{"compound": "rock-salt magnesium selenide", "space_group": "#225", "system": "copper replacing magnesium (Cu_Mg), growth conditions most conducive to defect formation", "method": "r²SCAN with HSE06 band edges", "remark": "further charges may be stable", "formation energy with Fermi level at valence band top (charge 0) [eV]": 0.52, "formation energy with Fermi level at valence band top (charge -1) [eV]": 2.13}
{"compound": "spinel magnesium scandium selenide", "space_group": "#227", "system": "hydrogen at an interstitial site (H_i), growth conditions most conducive to defect formation", "method": "r²SCAN with HSE06 band edges", "formation energy with Fermi level at valence band top (charge +1) [eV]": 0.61, "formation energy with Fermi level at valence band top (charge -1) [eV]": 3.65}
{"compound": "SrSc2(SeO3)4", "space_group": "P-1", "system": "Sm on Sr's site, in the growth that favours it most", "method": "r²SCAN with HSE06 band edges", "formation energy with Fermi level at valence band top (charge +1) [eV]": -1.39, "formation energy with Fermi level at valence band top (charge 0) [eV]": 2.28, "formation energy with Fermi level at valence band top (charge -1) [eV]": 5.17, "formation energy with Fermi level at valence band top (charge -2) [eV]": 9.17, "formation energy with Fermi level at valence band top (charge -3) [eV]": 12.96}
{"compound": "cubic potassium cesium antimonide", "system": "barium replacing cesium (Ba_Cs), growth conditions most conducive to defect formation", "method": "r²SCAN+rVV10 with HSE06 band edges", "remark": "further charges may be stable", "formation energy with Fermi level at valence band top (charge +1) [eV]": -0.10}
{"compound": "CdSO4·H2O", "space_group": "#14", "system": "native hydrogen interstitial (H_i), growth conditions most conducive to defect formation", "method": "r²SCAN with HSE06 band edges", "formation energy with Fermi level at valence band top (charge +1) [eV]": -1.94, "formation energy with Fermi level at valence band top (charge -1) [eV]": 6.61}
{"compound": "Ba2GeSb4S10", "space_group": "#135", "system": "tellurium replacing antimony (Te_Sb), Wyckoff position 8h (0.13, 0.41, 0), at the chemical potential limit most favourable to the defect", "method": "r²SCAN+rVV10 with HSE06 band edges", "remark": "further charges may be stable", "formation energy with Fermi level at valence band top (charge +1) [eV]": -0.57, "formation energy with Fermi level at valence band top (charge -1) [eV]": 1.48}
{"compound": "KNaNdTaO5", "space_group": "#129", "system": "magnesium replacing neodymium (Mg_Nd), growth conditions most conducive to defect formation", "method": "r²SCAN with HSE06 band edges", "remark": "further charges may be stable", "formation energy with Fermi level at valence band top (charge +1) [eV]": 1.93, "formation energy with Fermi level at valence band top (charge 0) [eV]": 3.04, "formation energy with Fermi level at valence band top (charge -1) [eV]": 4.02}
{"compound": "ordered Mg0.75Zn0.25O", "space_group": "#221", "system": "oxygen vacancy (V_O), Wyckoff 3d, x = 0.5, y = 0, z = 0, most favourable chemical potentials for this defect", "method": "r²SCAN with HSE06 band edges", "remark": "further charges may be stable", "formation energy with Fermi level at valence band top (charge +2) [eV]": -1.67, "formation energy with Fermi level at valence band top (charge +1) [eV]": 0.29, "formation energy with Fermi level at valence band top (charge 0) [eV]": 2.81}
{"compound": "LiGeBO4", "space_group": "#82", "system": "magnesium replacing lithium (Mg_Li), growth conditions most conducive to defect formation", "method": "r²SCAN with HSE06 band edges", "formation energy with Fermi level at valence band top (charge +1) [eV]": -3.18, "formation energy with Fermi level at valence band top (charge 0) [eV]": 2.79, "formation energy with Fermi level at valence band top (charge -1) [eV]": 7.39}
{"compound": "NaYRuH6", "space_group": "#216", "system": "native yttrium interstitial (Y_i), growth conditions most conducive to defect formation", "method": "r²SCAN with HSE06 band edges", "remark": "further charges may be stable", "formation energy with Fermi level at valence band top (charge +3) [eV]": -6.65}
{"compound": "InGa2Sb3", "space_group": "#9", "system": "tin replacing indium (Sn_In), growth conditions most conducive to defect formation", "method": "r²SCAN+rVV10 with HSE06 band edges", "formation energy with Fermi level at valence band top (charge +1) [eV]": -0.07, "formation energy with Fermi level at valence band top (charge 0) [eV]": 0.57}
{"compound": "CsErZnSe3", "space_group": "#63", "system": "barium replacing cesium (Ba_Cs), growth conditions most conducive to defect formation", "method": "r²SCAN+rVV10 with HSE06 band edges", "formation energy with Fermi level at valence band top (charge +1) [eV]": -0.99, "formation energy with Fermi level at valence band top (charge -1) [eV]": 4.43}
{"compound": "Ag2MgGeS4", "space_group": "#82", "system": "aluminum replacing germanium (Al_Ge), growth conditions most conducive to defect formation", "method": "r²SCAN with HSE06 band edges", "formation energy with Fermi level at valence band top (charge 0) [eV]": 1.36, "formation energy with Fermi level at valence band top (charge -1) [eV]": 1.61}
{"compound": "rubidium cadmium chloride", "space_group": "#62", "system": "native rubidium interstitial (Rb_i), growth conditions most conducive to defect formation", "method": "r²SCAN+rVV10 with HSE06 band edges", "remark": "further charges may be stable", "formation energy with Fermi level at valence band top (charge +1) [eV]": -0.56, "formation energy with Fermi level at valence band top (charge 0) [eV]": 3.49}
{"compound": "La4Bi2O9", "space_group": "P1", "system": "Sn on Bi's site, site 1a at 0.62 0.08 0.32, in the growth that favours it most", "method": "r²SCAN with HSE06 band edges", "formation energy with Fermi level at valence band top (charge +1) [eV]": -0.25, "formation energy with Fermi level at valence band top (charge 0) [eV]": 1.67}
{"compound": "Ag5(PO4)Se", "space_group": "#129", "system": "silver vacancy (V_Ag), 2c site at fractional coordinates (0.25, 0.25, 0.03), growth optimized for forming this defect", "method": "r²SCAN with HSE06 band edges", "formation energy with Fermi level at valence band top (charge 0) [eV]": 1.21, "formation energy with Fermi level at valence band top (charge -1) [eV]": 1.27}
{"compound": "YSc3Se6", "space_group": "#11", "system": "scandium vacancy (V_Sc), 2e (0.17, 0.25, 0.6), under optimal growth conditions for forming this defect", "method": "r²SCAN with HSE06 band edges", "remark": "further charges may be stable", "formation energy with Fermi level at valence band top (charge +1) [eV]": 1.62, "formation energy with Fermi level at valence band top (charge -1) [eV]": 2.10, "formation energy with Fermi level at valence band top (charge -2) [eV]": 2.24, "formation energy with Fermi level at valence band top (charge -3) [eV]": 2.58}
{"compound": "spinel tin(IV) nitride", "system": "native tin interstitial (Sn_i), reservoirs: phases into which the host would decompose", "method": "r²SCAN with HSE06 band edges", "remark": "further charges may be stable", "formation energy with Fermi level at valence band top (charge +2) [eV]": 2.65, "formation energy with Fermi level at valence band top (charge +1) [eV]": 4.25, "formation energy with Fermi level at valence band top (charge 0) [eV]": 5.88}
{"compound": "CdBeS2", "space_group": "Pna21", "system": "Al on Be's site, in the growth that favours it most", "method": "r²SCAN with HSE06 band edges", "remark": "further charges may be stable", "formation energy with Fermi level at valence band top (charge +1) [eV]": -2.09, "formation energy with Fermi level at valence band top (charge -1) [eV]": 4.95}
{"compound": "ZnTe", "space_group": "P63mc", "system": "I on Te's site, site 2b at 1/3 2/3 0.84, in the growth that favours it most", "method": "r²SCAN+rVV10 with HSE06 band edges", "remark": "further charges may be stable", "formation energy with Fermi level at valence band top (charge +1) [eV]": -0.42, "formation energy with Fermi level at valence band top (charge -1) [eV]": 4.07}
{"compound": "Sr3(BO3)P", "space_group": "#194", "system": "oxygen vacancy (V_O), growth conditions most conducive to defect formation", "method": "r²SCAN with HSE06 band edges", "formation energy with Fermi level at valence band top (charge +2) [eV]": -0.30, "formation energy with Fermi level at valence band top (charge +1) [eV]": 0.20, "formation energy with Fermi level at valence band top (charge 0) [eV]": 1.29, "formation energy with Fermi level at valence band top (charge -1) [eV]": 4.34, "formation energy with Fermi level at valence band top (charge -2) [eV]": 7.73}
{"compound": "CuMg2InS4", "space_group": "I-42m", "system": "N on S's site, in the growth that favours it most", "method": "r²SCAN with HSE06 band edges", "remark": "further charges may be stable", "formation energy with Fermi level at valence band top (charge 0) [eV]": 2.73, "formation energy with Fermi level at valence band top (charge -1) [eV]": 3.74}
{"compound": "scheelite-type yttrium orthovanadate", "system": "chlorine replacing oxygen (Cl_O), growth conditions most conducive to defect formation", "method": "r²SCAN with HSE06 band edges", "remark": "further charges may be stable", "formation energy with Fermi level at valence band top (charge +1) [eV]": -1.21, "formation energy with Fermi level at valence band top (charge 0) [eV]": 1.72}
{"compound": "GaAlSb2", "space_group": "P-4m2", "system": "Mg on Ga's site, in the growth that favours it most", "method": "r²SCAN+rVV10 with HSE06 band edges", "formation energy with Fermi level at valence band top (charge 0) [eV]": 0.84, "formation energy with Fermi level at valence band top (charge -1) [eV]": 0.86}